CuZr (Cm) by revPBE => unit-cell volume (Z = 8) 286.2 Å³
CaZn2Ge2 (P4/nmm) by DFT (PBEsol) => unit cell volume (Z = 2) 188.4 Å³
CaIr2SiP (I4mm) by hybrid DFT (HSE06) => volume of the unit cell (Z = 2) 160.3 Å³
IrScSi3 (No. 107) by MACE-MPA-0 (machine-learned potential) => unit cell volume 162.3 Å³, number of atoms in the cell 10
rock-salt BaS (Fm-3m) by MACE-MPA-0 (machine-learned potential) => volume of the conventional unit cell 270.0 Å³, number of formula units Z 4
Pt2CoFe (No. 123) by MACE-MPA-0 (machine-learned potential) => unit cell volume 55.32 Å³, number of atoms in the cell 4
AlAgCs2Cl6 (No. 225) by optB88-vdW => unit cell volume (40 atoms) 1078 Å³
Zn2PbBeS4 (No. 121) by DFT-LDA => cell volume (16 atoms) 315.2 Å³
cubic perovskite SnSrO3 by DFT (PBEsol) => unit cell volume (5 atoms) 69.67 Å³
Cu2MgSr (No. 166) by DFT (r2SCAN) => unit cell volume (hexagonal axes, 12 atoms) 275.3 Å³
VCu2CsSe4 (No. 28) by DFT (r2SCAN) => unit-cell volume (Z = 2) 482.2 Å³
In5P4Sb (No. 160) by DFT (PBEsol) => unit cell volume (hexagonal axes) 813.6 Å³, number of formula units Z 3, volume per atom 27.12 Å³
NbMoN2 (No. 187) by DFT (PBEsol) => unit cell volume 40.55 Å³, number of formula units Z 1, volume per atom 10.14 Å³
TiBaS4 (No. 15) by DFT (r2SCAN) => unit cell volume (Z = 4) 670.9 Å³
InAlZnSe4 (No. 82) by rev-vdW-DF2 => volume of the unit cell (Z = 2) 361.2 Å³
ordered Na0.5Li0.5CuS (No. 71) by DFT (PBEsol) => unit cell volume 529.2 Å³, number of atoms in the cell 24
rock salt InN (No. 225) by rev-vdW-DF2 => unit cell volume 102.7 Å³, number of atoms in the cell 8
ordered NaTa0.5Nb0.5O3 (No. 225) by DFT (PBE) => unit cell volume 503.3 Å³, number of atoms in the cell 40, volume per atom 12.58 Å³
Pt3Co2 (No. 12) by EAM (force field) => unit cell volume 133.1 Å³, number of atoms in the cell 10
Sn4Li9 (No. 194) by MACE-MPA-0 (machine-learned potential) => volume of the unit cell (Z = 2) 494.4 Å³
CdLi2Si (No. 225) by DFT-LDA => conventional cell volume 235.3 Å³, number of atoms in the cell 16
Cu2NiTi (No. 59) by DFT (r2SCAN) => volume of the unit cell (Z = 2) 97.44 Å³, volume per atom 12.18 Å³
Pd2Li9 (No. 12) by DFT (r2SCAN) => unit cell volume (22 atoms) 347.2 Å³
Ag2NaCs3F9 (No. 164) by DFT (r2SCAN) => unit cell volume (15 atoms) 258.2 Å³
TaB2 (Pmmn) by r2SCAN+SOC => volume of the unit cell 62.68 Å³, number of formula units Z 2, volume per atom 10.45 Å³
AgInO (No. 67) by DFT (PBE) => unit cell volume (Z = 4) 248.9 Å³, volume per atom 20.74 Å³
MgSbAs (Cmc21) by DFT (PBEsol) => unit cell volume (36 atoms) 886.0 Å³
Zr6O5 (Imm2) by DFT (r2SCAN) => conventional cell volume 306.5 Å³, number of atoms in the cell 22
NaBaScSi2O7 (P21/m) by DFT (r2SCAN) => cell volume 320.6 Å³, number of formula units Z 2
defect chalcopyrite CdAl2Te4 (I-4) by HSE06+D3 => unit-cell volume 429.7 Å³, number of atoms in the cell 14
C6H8FNSe2 (P41) by rVV10 => cell volume V 743.9 Å³, number of formula units Z 4
BaCaMgMoO6 (F-43m) by PET-MAD-S 1.6 (machine-learned potential) => cell volume (40 atoms) 502.1 Å³